DFT results

1. LiPdF₅ (space group C2/c): r2SCAN meta-GGA formation energy -1.9 eV/atom
2. SrCaCdTeO₆ (space group Cm): HSEsol+SOC lowest optical phonon at the zone centre (negative if imaginary) 39.72 cm⁻¹
3. SiAs (space group I4mm): HISS volume 18 Å³/atom
4. PbBiO₂I (space group Cmcm): r2SCAN + SOC valence spin splitting 0.00 meV, valence spin splitting coefficient α 0.00 eV Å, conduction spin splitting 0.00 meV, conduction spin splitting coefficient α 0.00 eV Å